When Ba₂PbSnO₆ (C2/m, no. 12) is calculated with PET-MAD-S 1.6+D3(BJ) (machine-learned potential), the volume of the unit cell (20 atoms) is 297.2 Å³.

We ran DFT (LDA) on NaHgCl₂ (P4/mmm, no. 123) and found that its volume of the unit cell is 90.52 Å³ and its number of atoms in the cell is 4.

When SrZn₃Al₄ (P4/mmm, no. 123) is calculated with DFT (LDA), the volume of the unit cell is 146.7 Å³ and the number of atoms in the cell is 8.

We ran hybrid DFT (HSE06) on caesium bismuth telluride (C2/m, no. 12) and found that its volume of the unit cell (Z = 8) is 3335 Å³.

When AlB2-type NbB2 (P6/mmm) is calculated with mBEEF, the volume of the unit cell is 27.27 Å³ and the number of formula units Z is 1.

When Sr₃Pt₂Sn₃ (C2/m, no. 12) is calculated with DFT (r2SCAN), the volume of the unit cell (16 atoms) is 453.8 Å³.

We ran DFT (r2SCAN) on Ca₂PtGaO₆ (R-3, no. 148) and found that its volume of the unit cell (hexagonal axes, Z = 3) is 338.3 Å³ and its volume per atom is 11.28 Å³.

When ZnGa₂GeN₄ (I-42m, no. 121) is calculated with DFT (r2SCAN), the volume of the unit cell (Z = 2) is 181.4 Å³.